Computed values

According to r2SCAN, the 119Sn Mössbauer spectrum of Ba2In3Sn (Pmm2) has an isomer shift against CaSnO3 or SnO2 (Sn) of 1.93 mm/s, a quadrupole splitting (Sn) of 0.83 mm/s, a field gradient Vzz (Sn) of -9.88 ×10²¹ V/m² and a field gradient's asymmetry (Sn) of 0.33.

At the PBEsol level, Ag$_{2}$In$_{3}$ (P$\bar{3}$m1, no. 164) shows a volume of 22.3 Å³ per atom.

At the HSE06 level, LaBiAl$_{2}$O$_{6}$ (Imm2, no. 44) (+3% uniaxial strain along [100]) shows a lowest optical phonon at the zone centre (negative if imaginary) of 33.18 cm⁻¹.

According to r2SCAN+U, Cu$_{2}$Co(AsO$_{4}$)$_{2}$ (P$\bar{1}$, no. 2) has a largest spin moment within a sphere of 2.55 μB.

According to r2SCAN+U, Ag$_{4}$Ni$_{3}$Sb$_{2}$O$_{10}$ (C2/m, no. 12) has a distance to the next valence band of its spin of 0.02 eV.

According to r2SCAN, BaCoSe$_{2}$O$_{8}$ (R$\bar{3}$, no. 148) (spins parallel) has a largest spin moment on one atom of 2.597 μB.

According to r2SCAN+U and HSE06, SrFeBP$_{2}$O$_{8}$(OH)$_{2}$ (C2/c, no. 15) has a highest polar longitudinal frequency of 3233 cm-1.

According to r2SCAN, KCuZrF$_{7}$ (Cmcm, no. 63) has an elastic constant (C11) of 76.3 GPa, an elastic constant (C12) of 23.8 GPa, an elastic constant (C13) of 28.6 GPa, an elastic constant (C22) of 168 GPa, an elastic constant (C23) of 41.0 GPa and an elastic constant (C33) of 127 GPa.

According to r2SCAN, Ta$_{2}$MnFe (P4/mmm, no. 123) has an elastic constant (C11) of 411 GPa, an elastic constant (C12) of 144 GPa, an elastic constant (C13) of 153 GPa, an elastic constant (C33) of 392 GPa, an elastic constant (C44) of 88.5 GPa and an elastic constant (C66) of 84.0 GPa.

According to r2SCAN+rVV10, Tl$_{3}$MnPu$_{2}$Se$_{6}$ (C2/m, no. 12) has an electrons per atom (filled shells, Tl 6s) of 1.9, a band centre from the Fermi level (filled shells, Tl 6s) of -4.87 eV, an electrons per atom (filled shells, Tl 6p) of 1.0, an electrons per atom (filled shells, Mn 3d) of 5.3, a band centre from the Fermi level (filled shells, Mn 3d) of -3.33 eV and an electrons per atom (filled shells, Pu 6d) of 2.2.

At the r2SCAN+U level, La$_{2}$MgNiO$_{6}$ (C2/m, no. 12) shows an electron mass (along b) of 1.2 m_e, an electron mass (at 7° from the normal to the bc plane) of 1.3 m_e and an electron mass (at 7° from c) of 1.4 m_e.

At the r2SCAN level, MgInTiS4 (Imma) shows a bulk over shear modulus of 2.93, a longitudinal sound speed of 5.63 km/s, a transverse sound speed of 2.72 km/s, a mean sound speed of 3.06 km/s, a Debye temperature of 329 K and a minimum lattice thermal conductivity of 0.80 W/(m K).